DFT results

Within PBEsol+DMFT, Co2Pt in P-3m1, trigonal (under biaxial strain of +2% in the (0001) plane) is found to have a maximum PM-phase persistent d-shell moment of 1.087 μ_B, a maximum equal-time d-shell moment of 1.726 μ_B and a mass enhancement factor of 2.600.
Within DFT (PBEsol), Mg2ZrIn5 in C222 is found to have a formation enthalpy of -0.13 eV/atom.
CsRb2VCl6 in P21/m, monoclinic was studied in r2SCAN+U+rVV10, where its largest sphere-integrated spin magnetisation equals 1.74 μ_B.
Within r2SCAN+SOC, PaS4I in P21/m, monoclinic is found to have a VB spin splitting of 0.00 meV, a k-linear spin-splitting coefficient of the valence band of 0.00 eV Å, a conduction-band spin splitting of 0.00 meV and a k-linear conduction-band spin-splitting coefficient of 0.00 eV Å.
Within DFT (r2SCAN), Ti2MnIn in P4/mmm is found to have a 11 component of the elastic stiffness tensor in Voigt notation of 146 GPa, a 12 component of the elastic stiffness tensor in Voigt notation of 46.8 GPa, a 13 component of the elastic stiffness tensor in Voigt notation of 71.8 GPa, a 33 component of the elastic stiffness tensor in Voigt notation of 138 GPa, a 44 component of the elastic stiffness tensor in Voigt notation of 61.0 GPa and a 66 component of the elastic stiffness tensor in Voigt notation of 67.2 GPa.
Within r2SCAN with HSE06 band edges, the oxygen self-interstitial in Bi6HfO8(PO4)2 in C2, monoclinic is found to have a (1-/2-) thermodynamic transition level above the valence band edge of 1.62 eV and a (1-/2-) thermodynamic transition level below the conduction band edge of 2.50 eV.
Cu2InAlS4 in I-42m, tetragonal (uniaxial strain ε = -3% along [001]) was studied in HISS, where its softest optical mode frequency at q = 0 (negative if unstable) equals 79.92 cm⁻¹.
ScZr5Zn4 in P4/mmm was studied in DFT (r2SCAN), where its mean atoms-in-molecules (AIM) basin volume for Sc equals 14.7 Å³, its mean atoms-in-molecules (AIM) basin volume for Zr equals 20.0 Å³ and its mean atoms-in-molecules (AIM) basin volume for Zn equals 20.1 Å³.
BaSrCa2O2Te2 in P3m1, trigonal (under biaxial strain of +2.4% in the (0001) plane) was studied in r2SCAN+D4, where its theoretical E_gap equals 2.67 eV.
V2RhPd2Pt in Pmc21 was studied in DFT (r2SCAN), where its formation enthalpy equals -0.39 eV/atom.
Within DFT (r2SCAN), Ba4Nb2O9 in P63/m, hexagonal is found to have a B0 of 81 GPa.
ZrIrAl in Pnma was studied in DFT (r2SCAN), where its density of electronic states at εF equals 0.52 per eV per atom.
RbAgZrTe2S in P21/m was studied in r2SCAN+rVV10, where its hull distance equals 0.0 meV atom⁻¹, its crystal binding energy relative to isolated atoms equals 4.16 eV/atom, its mass per unit volume equals 5.49 g/cm3 and its ΔEf with SOC equals -1.147 eV/atom.
C22H22O4 in P-1 was studied in r2SCAN+rVV10 shifted to the HSE06 gap, where its refractive index n at 22° from [010] (λ = 589 nm) equals 1.55, its index of refraction at 36° to the a-axis for a wavelength of 589 nm equals 1.85 and its n(589 nm) at 17° from c equals 2.16.
Within DFT (r2SCAN), CoAuS2 in R-3m (at 300 K) is found to have a 50% quantile of the κL-weighted phonon frequency distribution of 100 cm⁻¹ and a 90% quantile of the κL-weighted phonon frequency distribution of 226 cm⁻¹.
Within r2SCAN+rVV10, SrBr2 in P4/n is found to have a 16 component of the elastic stiffness tensor in Voigt notation of 1.9 GPa.
BiAuTe2 in R-3m, rhombohedral was studied in r2SCAN+rVV10, where its basal-plane hole effective mass equals 0.87 m₀ and its c-axis hole mass mh,c equals 0.45 m₀.
Sc4AsP2S in P2/m was studied in DFT (r2SCAN), where its mean atoms-in-molecules (AIM) basin volume for Sc equals 10.7 Å³, its mean atoms-in-molecules (AIM) basin volume for As equals 28.7 Å³, its mean atoms-in-molecules (AIM) basin volume for P equals 27.2 Å³ and its mean atoms-in-molecules (AIM) basin volume for S equals 25.9 Å³.
SrPd3As in P4/nmm was studied in DFT (r2SCAN), where its product of resistivity and electron mean free path along the least favourable axis equals 22.5 ×10⁻¹⁶ Ω m².
Within DFT (r2SCAN), Y2MgAu4Al3 in P-4m2 is found to have a CIELAB lightness L* of 80, an a* value of -2, a color parameter b* of 14 and a colour coordinate C* (CIELAB) of 14.
Within r2SCAN+SOC, CB electrons in BiAsSe3 in P21/m, monoclinic (remark: The undoped crystal's own electrons and holes change the coefficient by 10 μV/K or more up to 10¹⁹ per cm³ at 600 K and up to 10²⁰ at 900 K, and the second set's often at heavier doping and lower temperature too. Those values hang on the gap, and on giving electrons and holes the same relaxation time. r2SCAN usually makes a gap too narrow. HSE06 gives these bands a gap of 0.67 eV) is found to have a (PF/τ)_max (300 K, abs(S) ≥ 100 μV/K) of 4.3 ×10¹⁰ W/(m K² s) and a (PF/τ)_max (600 K, abs(S) ≥ 100 μV/K) of 14 ×10¹⁰ W/(m K² s).
Na3GaS3 in P21/c, monoclinic was studied in DFT (r2SCAN), where its B0 equals 28 GPa.
Ba2SnBiAs in P21/m, monoclinic was studied in r2SCAN+rVV10, where its product of resistivity and electron mean free path along the least favourable axis equals 980 ×10⁻¹⁶ Ω m².
PbGd8O13 in P21/m, monoclinic was studied in DFT (r2SCAN), where its mass per unit volume equals 8.42 g/cm3 and its crystal binding energy relative to isolated atoms equals 6.71 eV/atom.